DFT results

crystal	space group	theory	remark	max-to-min anisotropy ratio of the phonon thermal conductivity at 300 K from r²SCAN BTE calculations	smallest eigenvalue of the κ<sub>L</sub> tensor at 300 K (r2SCAN-BTE) [W/mK]	isotropically averaged lattice contribution to the thermal conductivity at 300 K (vdW-corrected r2SCAN) [W/mK]
AgGe<sub>3</sub>Te<sub>4</sub>	Pm	Boltzmann equation in r²SCAN+rVV10	without scattering by electrons; metallic, and in good metals electrons carry most of the heat; the lattice part leaves out scattering by electrons, so may be too high	1.62	1.08	1.43